Calculated properties

r2SCAN run on Ba4Zr3TiO12 in I4mm finished: large-polaron binding energy for holes = 299 meV, large-polaron binding energy for electrons = 195 meV